crystal, functional, γ_surf [J/m^2], critical Δμ for surface clearing [eV], chemical-potential margin to the nearest phase boundary [eV], energy of segregation [eV]
Bi in Ge(001) (Δμ_Sb = −0.42 eV), VASP (PBE), 0.612, -0.635, 0.22, -1.47
Si in Ge(001) under −1.5% strain exposed to Te at Δμ_Te = −0.05 eV, VASP (PBE), 0.356, -0.518, 0.47, -0.0859